Computed values

- AgCuAlInSe₄ (I4̄): MACE-MPA-0 (machine-learned potential) unit cell volume (16 atoms) 406.0 Å³, volume per atom 25.38 Å³
- CaPdBi₂ (Cmcm): r2SCAN+rVV10 unit cell volume 411.0 Å³, number of atoms in the cell 16, volume per atom 25.69 Å³
- Y₈TeSeS₆ (Immm): r2SCAN unit cell volume 722.3 Å³, number of formula units Z 2
- Ti₂VAu (P4₂/mmc): PBEsol unit cell volume 121.9 Å³, number of atoms in the cell 8
- Sn₄Ge₃C (P4̄3m): RPBE unit cell volume (8 atoms) 214.2 Å³
- NiAg2Cu4 (I4mm): PBEsol unit cell volume 178.1 Å³, number of atoms in the cell 14, volume per atom 12.72 Å³
- Tl₂MoO₆ (P3̄1m): vdW-DF-C09 unit cell volume 117.0 Å³, number of formula units Z 1
- Ag₄Br₂I₅Cl (Cm): r2SCAN+D3(BJ) unit cell volume 749.7 Å³, number of formula units Z 2
- BaRh₂Se₄ (P2₁/m): r2SCAN unit cell volume (Z = 2) 356.6 Å³
- In₃GaP₄ (P3m1): r2SCAN unit cell volume 195.0 Å³, number of formula units Z 1, volume per atom 24.38 Å³
- AlB₂N₃ (I4̄m2): MACE-MPA-0 (machine-learned potential) unit cell volume 88.42 Å³, number of formula units Z 2, volume per atom 7.368 Å³
- BaMgIr₂Si (P4/nmm): PBE unit cell volume 200.3 Å³, number of atoms in the cell 10
- HfRuP (P6̄2m): PBE unit cell volume (9 atoms) 135.9 Å³, volume per atom 15.10 Å³
- Zr4ZnC2Bi (P-6m2): r2SCAN unit cell volume 143.4 Å³, number of atoms in the cell 8, volume per atom 17.92 Å³
- Zn₂CdHgS₃Se (Amm2): PET-OMat-S (machine-learned potential) unit cell volume 384.9 Å³, number of atoms in the cell 16
- Zr3TiO8 (Pm): r2SCAN unit cell volume (12 atoms) 164.0 Å³, volume per atom 13.67 Å³